amorphous SiZrCaYON (20 at.% Si, 8.7 at.% Zr, 6.8 at.% Ca, 2.3 at.% Y, 51.7 at.% O and 10.6 at.% N) by r²SCAN with HSE06's shift (remark: a learned potential made the glass) -> calculated Tauc-plot optical bandgap 4.474 eV, n (λ = 633 nm) 1.845